Q: What does r2SCAN give for titanium iron nitride (Ti3FeN) (No. 63)?
A: The field gradient Vzz (Fe) is -4.99 ×10²¹ V/m², the field gradient's asymmetry (Fe) is 0.35, the field gradient Vzz (N) is -0.44 ×10²¹ V/m², the field gradient's asymmetry (N) is 0.18, the quadrupole coupling size (N) is 0.219 MHz and the highest NQR line (N) is 0.174 MHz.

Task: estimate the HSE06 result for C16H12N2O8Zn (No. 43).
Answer: calculated least direct gap 4.23 eV and calculated band gap with spin-orbit coupling 4.18 eV

Task: estimate the r2SCAN+rVV10 with HSE06 band edges result for a Te_As center in Ge2SiAs3 (No. 12) (on the 4i (0.34, 0, 0.95) site) (remark: further charges may be stable).
Answer: transition level above valence band (+1/-1) 1.06 eV and transition level below conduction band (+1/-1) 0.04 eV

Task: estimate the r2SCAN+rVV10 result for AgSbBr4 (No. 15).
Answer: mean Bader basin volume (Ag) 20.1 Å³, mean Bader basin volume (Sb) 21.1 Å³ and mean Bader basin volume (Br) 34.8 Å³

Task: estimate the r2SCAN+rVV10 result for TiC(100) [Fm-3m] grown on YSi(001) [Cmcm].
Answer: work of separation 2.06 J/m², shortest distance across 1.86 Å and contact potential 1.40 eV

Task: estimate the r2SCAN result for La3Ni4Al7 intermetallic (No. 12).
Answer: nearest neighbours (Ni–Al) 2.42 Å and nearest neighbours (La–Ni) 2.94 Å

Q: What does rev-vdW-DF2 give for Hf3S4Te2 (No. 156)?
A: The density of states within about 0.4 eV of the Fermi level is 0.216 states/eV per atom.

Task: estimate the r2SCAN result for beryllium arsenide (BeAs2) (No. 14).
Answer: formation energy -0.2 eV per atom

Q: What does r2SCAN give for CrFeCoAl (F-43m)?
A: The interband ε2 (0.5 eV) is 12, the interband ε2 (0.75 eV) is 48, the interband ε2 (1 eV) is 38, the interband ε2 (1.25 eV) is 34, the interband ε2 (1.5 eV) is 31 and the interband ε2 (2 eV) is 36.

Q: What does r2SCAN+rVV10 shifted to the HSE06 gap give for Ga2GeBr8 (No. 12)?
A: The refractive index at long wavelengths is 2.00, the electronic permittivity is 4.01, the refractive index at 589 nm is 2.08, the birefringence at long wavelengths is 0.100, the birefringence at 589 nm is 0.118 and the Abbe number is 18.

Task: estimate the AM05 result for vanadium tantalum germanide (V2TaGe6) (No. 21).
Answer: calculated band gap 0.0 eV

Task: estimate the r2SCAN result for magnesium tantalum fluoride (MgTaF6) (No. 12).
Answer: effective density of valence states at 300 K 1.2e+21 per cm³